Calculated properties

formula; space group; system; functional; remark; result
monoclinic Rb3Tl2I5; C2/m; Pb(Tl); r²SCAN+rVV10 with HSE06 band edges; -; "zero-phonon transition energy for hole capture by the q = 0 defect 2.88 eV; relaxation energy for hole capture in charge state 0 0.94 eV; ⟨ħω⟩ (h⁺ capture, initial q = 0) 7 meV; lower limit of the Huang-Rhys parameter for hole capture at q = 0 129.8; classical barrier for nonradiative hole capture in charge state 0 1.00 eV; emission maximum assuming radiative hole capture by a center of charge 0 1.94 eV"
rhombohedral KPt2S3; R-3m; As(S); r²SCAN with HSE06 band edges; -; "zero-phonon transition energy for hole capture by the q = -1 defect 1.08 eV; relaxation energy for hole capture in charge state -1 0.26 eV; ⟨ħω⟩ (h⁺ capture, initial q = -1) 19 meV; lower limit of the Huang-Rhys parameter for hole capture at q = -1 13.6; classical barrier for nonradiative hole capture in charge state -1 0.64 eV; emission maximum assuming radiative hole capture by a center of charge -1 0.82 eV"
cubic ordered BaZr0.5Ti0.5O3; Fm-3m; Zr(Ba); r²SCAN with HSE06 band edges; further charges may be stable; "zero-phonon transition energy for hole capture by the q = +1 defect 3.68 eV; relaxation energy for hole capture in charge state +1 0.81 eV; ⟨ħω⟩ (h⁺ capture, initial q = +1) 78 meV; lower limit of the Huang-Rhys parameter for hole capture at q = +1 10.4; classical barrier for nonradiative hole capture in charge state +1 2.53 eV; emission maximum assuming radiative hole capture by a center of charge +1 2.86 eV"
orthorhombic As2O5; P2_12_12_1; Si(As), site 4a at 0.12 0.03 0.28; r²SCAN with HSE06 band edges; further charges may be stable; "ZPL (e⁻ capture at q = 0) 2.49 eV; reorganisation energy λ for electron capture by a centre of charge 0 1.23 eV; avg. phonon energy (e⁻ capture at q = 0) 73 meV; Huang–Rhys factor S (lower bound, electron capture, q = 0) 16.9; classical electron capture barrier ΔEb (initial charge 0) 0.32 eV; luminescence peak if a centre of charge 0 captures an electron radiatively 1.26 eV"